| Formula | Space group | Case | Method | Minimum optical phonon frequency ω_min at the Γ point (imaginary modes negative) [cm⁻¹] |
|---|---|---|---|---|
| FeB-type TiSi | Pnma | +0.5% biaxial strain in the (001) plane | DFT-HSE06 | 177.2 |